Simulation summary

Within the study of doping limits (r2SCAN, against HSE06's band edges), ordered Mg0.2Zn0.8O [Cmc21] is found to have a p-type doping limit above the valence-band top of 0.17 eV and a n-type doping limit below the conduction-band bottom of -1.48 eV.